Simulation summary

When La<sub>3</sub>Ga<sub>2</sub>AlO<sub>9</sub> [P-3m1] is calculated with r²SCAN, the heat of formation is -3.16 eV per atom.
When YNiC<sub>2</sub> [Amm2] is calculated with r²SCAN+rVV10, the heat of formation is -0.46 eV per atom.
When Ru5Mo3 [P4/mmm] is calculated with SevenNet-l3i5 (machine-learned potential), the heat of formation is 0.03 eV per atom.
We ran r²SCAN on La<sub>2</sub>Rh<sub>4</sub>AlSi<sub>3</sub> [P-4m2] and found that its heat of formation is -1.07 eV per atom.
We ran r²SCAN on Cs<sub>2</sub>CdZn<sub>2</sub>O<sub>4</sub> [C2/m] and found that its heat of formation is -1.42 eV per atom.
We ran r²SCAN+rVV10 on Cs<sub>6</sub>HF<sub>5</sub> [C2/m] and found that its heat of formation is -2.48 eV per atom.
When Sb3Ga2PAs4 [Imm2] is calculated with r²SCAN, the heat of formation is 0.06 eV per atom.
When Ba<sub>3</sub>Nb<sub>2</sub>TiO<sub>9</sub> [P-3m1] is calculated with optB86b-vdW (remark: doubtful: it includes the strain energy of another functional's geometry), the heat of formation is -3.26 eV per atom.